Computed values

According to HSE, Be on B's site next to a vacancy of B in BN (F-43m) (remark: Be_B–v_B can rearrange into a lower defect) has a spin magnetic moment in the -1 charge state of 3 μB and a spin magnetic moment in the -2 charge state of 2 μB.

At the r²SCAN level, Ba2Pd6CuP (barium palladium copper phosphide) (R-3m, rhombohedral) shows an αs (opaque sample) of 47 %, a T_lum (film thickness 10 nm) of 30 %, a spectral extent of optical hyperbolicity of 0.00 eV and an avg. Im ε_inter for λ from 800 to 2500 nm of 33.

According to HSE, substitutional O on the As site (O(As)) in ZnSrAsF (P4/nmm, tetragonal) (remark: further charges may be stable) has a (1+/1-) thermodynamic transition level above the valence band edge of 1.08 eV and a (1+/1-) thermodynamic transition level below the conduction band edge of 0.42 eV.

According to r²SCAN+rVV10, Au2RuF8 (gold ruthenium fluoride) (P-1, triclinic) has an elastic stiffness constant C44 of 15.5 GPa, an elastic stiffness constant C55 of 9.9 GPa, an elastic stiffness constant C66 of 8.3 GPa, an elastic stiffness constant C14 of 9.6 GPa, an elastic stiffness constant C15 of -3.0 GPa and an elastic stiffness constant C16 of -1.5 GPa.

According to r²SCAN, CsYB4H16 (I41/a, tetragonal) has an electric field gradient Vzz at B of -0.73 ×10²¹ V/m², a boron electric field gradient (EFG) asymmetry parameter of 0.19, a modulus of the boron nuclear quadrupole coupling e²Qq/h of 0.717 MHz and a frequency of the uppermost B NQR line of 0.360 MHz.

According to r²SCAN+rVV10, AgCuIn2Se4 (silver copper indium selenide) (I-42m, tetragonal) has a n(Ag 4d) per atom summed over filled states of 9.8, a centroid of the occupied Ag 4d PDOS (EF = 0) of -3.65 eV, a n(Cu 3d) per atom summed over filled states of 9.8, a centroid of the occupied Cu 3d PDOS (EF = 0) of -1.71 eV, a n(In 5s) per atom summed over filled states of 1.0 and a centroid of the occupied In 5s PDOS (EF = 0) of -6.58 eV.

At the r²SCAN+rVV10 level, Fr2BrCl7 (I4/mmm) shows an electron density-of-states effective mass of 4.9 m_e, a conduction band effective density of states Nc at 300 K of 2.7e+20 cm⁻³, an E_CB2 − E_CB1 of 0.11 eV, an effective hole mass of 0.95 m_e, a m*_DOS,h of 4.1 m_e and an effective density of states at the valence band edge at 300 K of 2.1e+20 cm⁻³.

According to r²SCAN shifted to the HSE06 gap, TaK2SbO6 (Fm-3m, cubic) has a direct absorption onset at α = 10 μm⁻¹ of 5.79 eV, an α_direct at λ = 589 nm of 0.00 per μm and an ideal solar cell efficiency for a 0.5 μm thick absorber with direct absorption only of 0.0 %.

According to r²SCAN, Fe3Co4Ge2 (iron cobalt germanide) (P-3m1, trigonal) has a bulk modulus B of 180 GPa.

According to G0W0@r²SCAN, alpha-Bi2O3 (P21/c, monoclinic) has a computed QP gap at the G0W0 level of 3.51 eV. Experiment gives it a band gap of 2.8 eV (approximate).

According to r²SCAN, V3W3Si2 (vanadium tungsten silicide) (R32, rhombohedral) has an electric field gradient Vzz at Si of 0.16 ×10²¹ V/m² and a silicon electric field gradient (EFG) asymmetry parameter of 0.00.

According to r²SCAN+SOC, holes in half-Heusler NiTmSb (remark: The undoped crystal's own electrons and holes change the coefficient by 10 μV/K or more up to 10¹⁹ per cm³ at 600 K and up to 10²⁰ at 900 K, and the second set's often at heavier doping and lower temperature too. Those values hang on the gap, and on giving electrons and holes the same relaxation time. In the DFT code and without spin-orbit coupling, HSE06 gives these bands a gap of 0.41 eV) has a (PF/τ)_max (300 K) of 9.9 ×10¹⁰ W/(m K² s), a (PF/τ)_max (600 K) of 28 ×10¹⁰ W/(m K² s) and a (PF/τ)_max (900 K) of 48 ×10¹⁰ W/(m K² s).